monoclinic La<sub>2</sub>Ru<sub>2</sub>Ir<sub>2</sub>As<sub>3</sub>P [C2] | r²SCAN | volume of the unit cell: 382.2 Å³ | number of atoms in the cell: 20
zinc-blende AlAs [F-43m] | GFN1-xTB (tight binding) | unit-cell volume: 173.5 Å³ | number of atoms in the cell: 8
tetragonal PbSn [P4/mmm] | PET-OMAD-S (machine-learned potential) | volume of the unit cell (Z = 1): 60.32 Å³ | volume per atom: 30.16 Å³
monoclinic SbO<sub>2</sub> [C2/m] | HSE06+D3(BJ) | unit-cell volume: 337.6 Å³ | number of atoms in the cell: 24
PbSiP [P-3m1] | optB86b-vdW | unit-cell volume (Z = 2): 143.5 Å³
monoclinic Ga<sub>2</sub>Se<sub>2</sub>S [Cm] | LDA | volume of the conventional unit cell (20 atoms): 425.6 Å³
orthorhombic YAl<sub>2</sub>N<sub>3</sub> [Cmc2<sub>1</sub>] | PET-MAD-S 1.6 (machine-learned potential) | unit cell volume (Z = 4): 298.8 Å³
rhombohedral Fe<sub>2</sub>Ni<sub>2</sub>Al [R-3m] | SevenNet-0 (machine-learned potential) | cell volume V (hexagonal axes): 174.5 Å³ | number of formula units Z: 3
orthorhombic In<sub>3</sub>AlAsSb<sub>3</sub> [Amm2] | MS-PBEl | unit-cell volume (16 atoms): 518.6 Å³
orthorhombic TaW<sub>7</sub> [Immm] | PBEsol | unit cell volume: 254.3 Å³ | number of formula units Z: 2
Co4Be3Si [Im-3m] | r²SCAN | unit cell volume (Z = 2): 143.2 Å³ | volume per atom: 8.950 Å³
tetragonal LaIn [I4/mmm] | PET-OMat-S (machine-learned potential) | unit cell volume (Z = 8): 490.7 Å³
tetragonal SrPtGeSb<sub>2</sub> [I4mm] | r2SCANh | unit-cell volume (Z = 2): 244.9 Å³
TiNiAl2 [Cmcm] | r2SCAN+rVV10 | cell volume: 227.9 Å³ | number of atoms in the cell: 16 | volume per atom: 14.25 Å³
orthorhombic EuMnO<sub>3</sub> [Pnma] | PBE+U | volume of the unit cell: 237.2 Å³ | number of atoms in the cell: 20
rhombohedral Au<sub>3</sub>AgSn<sub>3</sub> [R-3] | PBEsol | volume of the unit cell (hexagonal axes, Z = 6): 963.6 Å³ | volume per atom: 22.94 Å³
hexagonal Ti<sub>2</sub>TaC [P6<sub>3</sub>/mmc] | r2SCAN+SOC | volume of the conventional unit cell: 114.2 Å³ | number of formula units Z: 2 | volume per atom: 14.28 Å³
trigonal CoZnOSe [P3m1] | PBEsol | volume of the conventional unit cell (4 atoms): 62.81 Å³
monoclinic Mn<sub>4</sub>HgS<sub>4</sub>Te [Cm] | PBEsol | conventional cell volume (Z = 2): 463.7 Å³
cubic Tl<sub>3</sub>SO<sub>4</sub>F [P-43m] | vdW-DF3-opt2 | cell volume: 173.9 Å³ | number of formula units Z: 1
orthorhombic Sr<sub>7</sub>PbCu<sub>16</sub>O<sub>24</sub> [Pmmm] | r2SCAN+U | volume of the unit cell (48 atoms): 637.4 Å³
ThRuC [P42/mmc] | PBE | unit cell volume (6 atoms): 108.5 Å³
trigonal YScInN<sub>3</sub> [P3m1] | PET-MAD-S 1.6 (machine-learned potential) | volume of the unit cell: 76.83 Å³ | number of atoms in the cell: 6
L12 PtNi3 [Pm-3m] | PBEsol | volume of the unit cell (Z = 1): 46.65 Å³
Pt2AgSn [Fm-3m] | r²SCAN | conventional cell volume: 271.1 Å³ | number of formula units Z: 4
orthorhombic As [Cmce] | LDA | cell volume (8 atoms): 168.3 Å³ | volume per atom: 21.03 Å³
monoclinic Ba<sub>2</sub>SrWO<sub>6</sub> [C2/m] | r2SCAN+rVV10 | cell volume: 313.0 Å³ | number of formula units Z: 2
orthorhombic SrGeH [Cmcm] | PBEsol | unit cell volume: 233.5 Å³ | number of formula units Z: 4
tetragonal MgAl<sub>2</sub>S<sub>4</sub> [P-42m] | PBEsol | unit-cell volume: 150.4 Å³ | number of atoms in the cell: 7 | volume per atom: 21.49 Å³
monoclinic TaPt<sub>5</sub> [C2/m] | rVV10 | volume of the unit cell: 197.2 Å³ | number of atoms in the cell: 12
BaCo2ThO6 [P21/m] | r2SCAN+U | unit cell volume (20 atoms): 234.4 Å³
hexagonal V<sub>36</sub>CrRh<sub>17</sub>C<sub>18</sub> [P-6m2] | PBEsol | unit-cell volume (Z = 1): 802.1 Å³ | volume per atom: 11.14 Å³